First-principles data

With PBE, we obtain for tetragonal NiFeMnB (I$\bar{4}$) (remark: another spin order may be lower) a net moment per formula unit of 1.71 μB.

Calculations on barite-type BaSeO$_{4}$ with r2SCAN yield a magnetic moment of 0.00 μB/formula unit.

Calculations on K3BiPu2S6 (C2/m) with r2SCAN+rVV10 yield a net moment of 0.00 μB per formula unit.

Calculations on CaY2Te3 (P63/mmc) with r2SCAN+rVV10 yield a net moment per formula unit of 0.00 μB.

With PBE, we obtain for hexagonal Mn$_{2}$SrBaO$_{6}$ (P$\bar{6}$m2) (remark: other calculations of this phase find no net moment) a magnetic moment per formula unit of 5.97 μB.

With GAM, we obtain for orthorhombic CoTaHf$_{3}$Zr (Imm2) (remark: another spin order may be lower) a total spin moment of 0.64 μB per formula unit.

With r2SCAN+rVV10, we obtain for monoclinic Zn$_{3}$Mn$_{2}$Sb$_{4}$ (Pm) (remark: the magnetic order is undecided) a magnetic moment per formula unit of 7.69 μB.

With PBE, we obtain for tetragonal Fe$_{8}$Cr$_{4}$Y (I4/mmm) a magnetic moment of 10.45 μB/formula unit.

Calculations on monoclinic Cu$_{3}$Ga$_{2}$Se$_{6}$O$_{18}$ (P2$_{1}$/c) with r2SCAN yield a net moment per formula unit of 0.00 μB.

With r2SCAN+U+rVV10, we obtain for monoclinic MoAg$_{3}$I$_{2}$Br$_{6}$ (C2/m) a net magnetic moment of 1.50 μB per formula unit.

Calculations on monoclinic Pd$_{3}$Ca$_{2}$O$_{8}$ (C2/m) with r2SCAN yield a magnetic moment of 0.00 μB/formula unit.

Calculations on NbMo4Si3 (C2/m) with PBE yield a net magnetic moment of 0.00 μB per formula unit.

With PBEsol, we obtain for cubic double perovskite Sr2MnMoO6 (Fm-3m) (remark: other calculations of this phase find no net moment) a total spin moment of 1.18 μB/formula unit.

With r2SCAN, we obtain for Li2GeO3 (Pnma) a magnetic moment per formula unit of 0.00 μB.

With r2SCAN, we obtain for Na2Cr2US6 (C2/m) a total magnetic moment of 8.00 μB/formula unit.

Calculations on monoclinic Y$_{3}$SbO$_{6}$ (C2/c) with HSE06 yield a magnetic moment of 0.00 μB per formula unit.

With r2SCAN, we obtain for orthorhombic Cu$_{2}$Nb$_{2}$B (Cmcm) a net magnetic moment of 0.00 μB per formula unit.

Calculations on monoclinic LiSbO$_{2}$ (C2/c) with optB86b-vdW yield a magnetic moment per formula unit of 0.00 μB.

With LDA+U, we obtain for SrAgCrTe3 (P21/m) (remark: other calculations of this phase find no net moment) a net moment per formula unit of 3.01 μB.

With HSE06, we obtain for rhombohedral Ru$_{2}$TaZrBa$_{4}$O$_{12}$ (R$\bar{3}$m) (remark: another spin order may be lower) a magnetic moment per formula unit of 3.0 μB.

Calculations on monoclinic SnGeS$_{4}$ (C2/m) with r2SCAN+rVV10 yield a total spin moment per formula unit of 0.00 μB.

With r2SCAN, we obtain for hexagonal CuCaP (P6$_{3}$/mmc) a magnetic moment of 0.00 μB/formula unit.

Calculations on SrSnH6 (R-3m) with r2SCAN yield a total magnetic moment per formula unit of 0.00 μB.

With r2SCAN, we obtain for HfNbRu2 (Fm-3m) a net magnetic moment per formula unit of 0.27 μB.